DFT results

Compound, Symmetry, Functional, Cell volume V [Å³], Number of formula units Z
Ni2TiZr2Si3, Cmc21, r2SCAN+rVV10, 473.6, 4